We ran PET-MAD-S 1.6 (machine-learned potential) on Ru4PtGa5 (P4/mmm) and found that its elastic constant C44 is 72.01 GPa, its Poisson's ratio (Hill average) is 0.328, its longitudinal speed of sound in a polycrystal is 4.969 km/s, its transverse speed of sound in a polycrystal is 2.515 km/s and its elastic Debye temperature is 350.8 K. We ran HSE06 on Li₂Ba₂SbP (P-6m2) and found that its computed band gap is 1.33 eV. We ran r2SCAN with HSE06 band edges on a F-on-S substitution (FS) in strontium yttrium sulfide SrY₂S₄ (Pnma) (4c position, (x, y, z) = (0.48, 0.25, 0.28), growth chemical potentials minimizing the defect's E_form) and found that its formation energy with Fermi level in mid gap is -0.41 eV. We ran r²SCAN on La₄VOSe₆ (P6₃mc) (T/K = 600) and found that its frequency below which heat is carried (50%) is 45 cm-1 and its frequency below which heat is carried (90%) is 138 cm-1. When a (111) film of Ag-Zn-In compound Ag₃ZnIn₈ (roughly 11 Å in thickness, outermost In sites occupied by Sn) is calculated with SG4, the work function is 4.13 eV. We ran r²SCAN on Li3Au3Sn2 (P-4m2) and found that its formation energy is -0.43 eV per atom. We ran r2SCAN+rVV10 on the hafnium titanium sulfide HfTiS₄ (P2/m) and found that its elastic constant (C44) is 11.8 GPa, its elastic constant (C55) is 11.9 GPa, its elastic constant (C66) is 62.1 GPa, its elastic constant (C15) is 3.3 GPa, its elastic constant (C25) is -3.2 GPa and its elastic constant (C35) is 0.0 GPa. We ran GGA-PBEsol on the hafnium carbide Hf₂C (P-31m) (at the lattice parameters of Nb₂C) (remark: without LO-TO splitting) and found that its highest zone-center phonon is 690 cm⁻¹. When silver orthoborate (Ag₃BO₃) (R-3c) is calculated with r²SCAN, the energy above hull is 0.0 meV/atom, the cohesive energy is 4.36 eV/atom and the density is 6.66 g/cm³. When a neutral vacant Ga site (VGa) in Sc-Ga compound ScGa (Cmcm) (Ga-rich conditions) is calculated with r²SCAN, the unrelaxed formation energy is 2.40 eV and the change of net moment is 1.4 μB. When WC(10-10)/IrAs₃(100) is calculated with r2SCAN+rVV10, the shortest distance across is 1.94 Å and the interface dipole is 0.80 eV. When a sheet of Hf₄S₅SeTe₂ (Pm) (2L) is calculated with r2SCAN+D3(BJ), the cleavage energy is 0.31 J/m².